First-principles data

- InW₃O₉ (space group P6mm): r²SCAN+U net magnetic moment 0.03 μB per atom
- MgV2O5 (space group Cmcm), +1.2% uniaxial strain along [001]: PBEsol net magnetic moment 0.25 μB per atom
- MgMn₂(PO₄)₂F₂ (space group P1): r²SCAN+U net magnetic moment 0.53 μB per atom
- Ta₃Ge₂ (space group P4/mbm): r2SCAN net magnetic moment 0.00 μB per atom
- CdIr₂Se₄ (space group Fd3̄m): r2SCAN net magnetic moment 0.00 μB per atom
- Ca2V2O7 (space group P-1): r²SCAN+U net magnetic moment 0.00 μB per atom
- Cr₂FeGaN (space group P4/mmm): PBEsol+SOC net magnetic moment 0.68 μB per atom
- MoAgCl6 (space group R-3): r2SCAN net magnetic moment 0.12 μB per atom